DFT results

Ca5Ag [No. 123] / PBEsol / mean density of states in a window of roughly ±0.4 eV centred on EF 1.022 states/eV per atom
film of Pnma SrZrO3(010) on Fd-3m Ge(100) / r2SCAN+rVV10 with dielectric-dependent hybrid r2SCAN band edges (remark: this method missed its lab check) / valence band step from Ge to SrZrO3 -3.88 eV / conduction band step from Ge to SrZrO3 1.81 eV
Mg3PdGa3 [No. 12] / r²SCAN / unscreened free-electron (Drude) plasma energy 5.06 eV / lowest unscreened intraband plasma energy over electric-field directions 3.67 eV / lowest plasmon frequency 13.41 eV / localized surface plasmon resonance quality factor −ε1/ε2 at 633 nm 0.49 / absorptance averaged over the solar spectrum in the opaque limit 28 % / visible light transmission (VLT) through a 10 nm film 16 %
LiHSeO3 [No. 19] / r²SCAN / distance to the convex hull 0.0 meV per atom / cohesive energy Ec 3.80 eV per atom / volumetric mass density 3.03 g/cc
Bi3ScO6 [No. 148] / r²SCAN / largest phonon frequency in the Brillouin zone 656 cm-1 / DOS-weighted average phonon frequency ωav 261 cm-1 / equivalent Debye temperature for the first phonon frequency moment 500 K / max. phononic bandgap width 0 cm-1 / ZPVE 48.5 meV per atom / specific heat at constant volume at 298 K 0.276 kJ/(kg K)
Sr3Ir [No. 63], 193Ir Mössbauer spectrum / r2SCAN+rVV10 / isomeric shift of iridium referred to Ir metal 2.14 mm/s
La2GeI2 [No. 164], holes / r2SCAN + spin-orbit coupling (remark: The undoped crystal's own electrons and holes change the coefficient by 10 μV/K or more up to 10¹⁹ per cm³ at 600 K and up to 10²⁰ at 900 K, and the second set's often at heavier doping and lower temperature too. Those values, of which some even have their sign reversed, hang on the gap, and on giving electrons and holes the same relaxation time. r2SCAN usually makes a gap too narrow. HSE06 gives these bands a gap of 0.55 eV) / peak thermoelectric power factor per relaxation time at room temperature 35 ×10¹⁰ W/(m K² s) / peak thermoelectric power factor per relaxation time at 600 K 48 ×10¹⁰ W/(m K² s) / peak thermoelectric power factor per relaxation time at 900 K 49 ×10¹⁰ W/(m K² s)
orthorhombic Mo2C / r²SCAN / logarithmic average phonon frequency ω_log in r2SCAN 23.3 meV / clean-limit London penetration depth (r2SCAN) 55 nm / ξ_clean (r²SCAN) 51 nm / relative width of the superconducting gap distribution on the Fermi surface (r2SCAN functional) 29 % / λ⟨ω²⟩ (r2SCAN) 783 meV²
Sc4MgRu3 [No. 123] / r²SCAN / Drude plasma frequency 5.12 eV / root mean square (RMS) electron velocity on the Fermi surface 5.27 ×10⁵ m/s / bulk resistivity × electron mean free path 10.6 ×10⁻¹⁶ Ω m² / smallest intraband plasma frequency 4.81 eV / largest principal value of ωp 5.70 eV / resistivity × MFP along the best axis 8.97 ×10⁻¹⁶ Ω m²
LaHfIr2 [No. 123] / PET-OMat-S (machine-learned potential) / lowest optical phonon frequency at Γ (imaginary shown as negative) 65.52 cm-1
KTl2BSe3 [No. 11] / r2SCAN+rVV10 / magnetization M 0.00 μB per atom
Au2InGeTe4 [No. 82] / r2SCAN+rVV10 / PDOS(EF) of gold 5d orbitals per eV per atom of Au 0.16 / PDOS(EF) of indium 5s orbitals per eV per atom of In 0.022 / PDOS(EF) of indium 5p orbitals per eV per atom of In 0.093 / PDOS(EF) of germanium 4s orbitals per eV per atom of Ge 0.59 / PDOS(EF) of germanium 4p orbitals per eV per atom of Ge 0.066 / PDOS(EF) of tellurium 5s orbitals per eV per atom of Te 0.019
Ca2MgSb2 [No. 36], (100)-oriented surface, Ca2MgSb2-terminated, with Ca2MgSb2 beneath / r2SCAN+rVV10 / outward relaxation of surface Mg atoms relative to the slab center 0.05 Å
cubic spinel Ge3N4, (110)-oriented surface, terminated by a half-occupied layer of N, with a half-occupied layer of Ge, a half-occupied layer of N and Ge2N2 beneath, from the bulk band edges / r²SCAN / surface electron affinity (EA) 4.71 eV
Cs3CoBr5 [No. 140] / r2SCAN+U+rVV10 / in-plane (ab) electron effective mass 47 mₑ / electron mass parallel to the c-axis 7.5 mₑ
KPuSnS3 [P21/m] / r2SCAN+rVV10 / distance to the convex hull 63 meV per atom / cohesive energy Ec 4.31 eV per atom / volumetric mass density 4.66 g/cc / formation energy per atom including spin-orbit coupling -1.410 eV per atom